First-principles data

Calculations on Na2N3Br [P4/mbm, tetragonal] with HSE06 yield a volume of the unit cell (12 atoms) of 209.4 Å³.

With MACE-MPA-0 (machine-learned potential), we obtain for TbLiS2 [R-3m] a volume of the unit cell (hexagonal axes) of 247.8 Å³, a number of formula units Z of 3 and a volume per atom of 20.65 Å³.

With HISS, we obtain for K2H2TeS [Cm, monoclinic] a volume of the unit cell of 307.7 Å³ and a number of formula units Z of 2.

Calculations on Ca2SrBaTe8 [P422, tetragonal] with SevenNet-l3i5 (machine-learned potential) yield a volume of the unit cell of 414.3 Å³ and a number of atoms in the cell of 12.

Calculations on CdSrNa2Sb2 [Pmc21, orthorhombic] with r2SCAN yield a volume of the unit cell (Z = 2) of 354.9 Å³ and a volume per atom of 29.58 Å³.

Calculations on NbZrAs2 [P-6m2, hexagonal] with PET-OMat-S (machine-learned potential) yield a volume of the unit cell of 156.2 Å³ and a number of atoms in the cell of 8.

Calculations on Pt4Ru [Immm, orthorhombic] with PET-OMat-S (machine-learned potential) yield a volume of the unit cell of 152.1 Å³ and a number of atoms in the cell of 10.

With vdW-DF-cx, we obtain for herzenbergite (tin monosulfide) a volume of the unit cell (Z = 4) of 195.2 Å³.

With r2SCAN, we obtain for V4Si [P213] a volume of the unit cell (Z = 4) of 265.0 Å³.

With r2SCAN, we obtain for Th4Sm2LaN7 [R-3m, rhombohedral] a volume of the unit cell (hexagonal axes) of 720.7 Å³ and a number of atoms in the cell of 42.

Calculations on PdNi3 [Pmmm] with PBEsol yield a volume of the unit cell (4 atoms) of 46.14 Å³.

Calculations on V2TaC2 [R-3m, rhombohedral] with r2SCAN yield a volume of the unit cell (hexagonal axes) of 166.1 Å³, a number of formula units Z of 3 and a volume per atom of 11.07 Å³.

Calculations on diyttrium carbide electride with rev-vdW-DF2 yield a volume of the unit cell (hexagonal axes) of 202.6 Å³, a number of atoms in the cell of 9 and a volume per atom of 22.51 Å³.

With LDA, we obtain for ReW2 [Fmmm, orthorhombic] a volume of the unit cell (12 atoms) of 180.9 Å³.

With vdW-DF-cx, we obtain for Hg2CdS2Se [R3m, rhombohedral] a volume of the unit cell (hexagonal axes, 18 atoms) of 485.4 Å³.

Calculations on Au4Ag4Cd [I4/mmm] with r2SCAN yield a volume of the unit cell (18 atoms) of 317.5 Å³ and a volume per atom of 17.64 Å³.

With r²SCAN+rVV10, we obtain for CsRbAg2HfTe4 [P2] a volume of the unit cell (Z = 1) of 316.9 Å³.

With PBEsol, we obtain for Pd3NiGeSi3 [Pm, monoclinic] a volume of the unit cell of 113.7 Å³ and a number of atoms in the cell of 8.

With r2SCAN, we obtain for TaNb2Cu6In3 [Cmmm] a volume of the unit cell of 373.6 Å³, a number of formula units Z of 2 and a volume per atom of 15.57 Å³.

With r²SCAN+rVV10, we obtain for ThMg4As4 [P-3m1] a volume of the unit cell (Z = 1) of 227.6 Å³.

With BEEF-vdW, we obtain for Bi2N [I41/amd] a volume of the unit cell (Z = 4) of 268.5 Å³ and a volume per atom of 22.37 Å³.

With PBEsol, we obtain for FeAs2 [Pnnm] a volume of the unit cell of 87.98 Å³ and a number of atoms in the cell of 6.

With BEEF-vdW, we obtain for HgZn5O6 [C2/m, monoclinic] a volume of the unit cell (Z = 2) of 271.6 Å³ and a volume per atom of 11.32 Å³.

Calculations on ZnCaO2 [C2/m, monoclinic] with LDA yield a volume of the unit cell of 273.0 Å³ and a number of atoms in the cell of 24.

Calculations on Na2AgFeF6 [Fm-3m] with r²SCAN+U yield a volume of the unit cell (40 atoms) of 611.2 Å³.

Calculations on SnMgAgLiO4 [P21/c, monoclinic] with r²SCAN+rVV10 yield a volume of the unit cell (32 atoms) of 365.8 Å³.

With PBE, we obtain for bcc iron [Im-3m, cubic] a volume of the unit cell (2 atoms) of 22.96 Å³.

Calculations on VSr3AsO8 [R3m, rhombohedral] with PBEsol yield a volume of the unit cell (hexagonal axes, 39 atoms) of 537.4 Å³ and a volume per atom of 13.78 Å³.

Calculations on Ba4SSe3 [Pmmm, orthorhombic] with PBEsol yield a volume of the unit cell of 274.1 Å³ and a number of formula units Z of 1.

With PBEsol, we obtain for TiScN [P3m1, trigonal] a volume of the unit cell (3 atoms) of 41.34 Å³.

Calculations on VIr3 [Pm-3m] with PBEsol yield a volume of the unit cell (Z = 1) of 54.65 Å³.

Calculations on Cu2PbSiS4 [P3121, trigonal] with HSE06 yield a volume of the unit cell of 489.8 Å³, a number of formula units Z of 3 and a volume per atom of 20.41 Å³.